| Crystal | Space group | System | Functional | ΔE_rxn for hydrolytic decomposition yielding H2Se [eV per H₂O] |
|---|---|---|---|---|
| Co3NaSe6 | P-31m, No. 162 | anion: Se | r2SCAN | 0.22 |